First-principles data

Ta11Ru6Hg2 [P4/nmm] was studied in DFT (PBEsol), where its theoretical electronic band gap equals 0.00 eV. Within r2SCAN+rVV10, Au₂GeS₃ [Cmc2₁, No. 36] is found to have a hole effective mass along the c axis of 0.41 m_0, a hole effective mass along a of 0.67 m_0 and an effective mass of holes in the b direction of 1.3 m_0.